Hf2Ni on top of aluminum antimonide (001)
functional: r²SCAN with HSE06 band edges
remark: this method failed its lab check
electron barrier: 1.05 eV
hole barrier: 0.52 eV

Cmcm ScSi(001) on P2/c InNbO4(010)
functional: r²SCAN+rVV10 with HSE06 band edges
remark: this method failed a lab check: a barrier's change between two metals on one substrate
electron barrier: 0.67 eV
hole barrier: 4.20 eV

palladium ditelluride on top of β-Ga2O3(100)
functional: r²SCAN with HSE06 band edges
remark: this method failed its lab check
electron barrier: 1.35 eV
hole barrier: 2.84 eV

Er3Si5 on top of silicon(111), with segregated F
functional: r²SCAN with HSE06 band edges
remark: this method failed its lab check; 4f levels left out
electron barrier: 0.22 eV
hole barrier: 0.90 eV